DFT results

SevenNet-l3i5 (machine-learned potential) run on PbTiAlSnO6 (Pm) finished: cell volume V = 130.0 Å³, number of atoms in the cell = 10
rev-vdW-DF2 run on Bi₃GaS₃Te₃ (No. 6) finished: cell volume V = 295.4 Å³, number of atoms in the cell = 10
PBEsol run on TiWRuIr (P4mm) finished: cell volume V = 59.16 Å³, number of atoms in the cell = 4
PBEsol run on Ag2CuVTe4 (P-42m) finished: cell volume V (8 atoms) = 227.5 Å³, volume per atom = 28.44 Å³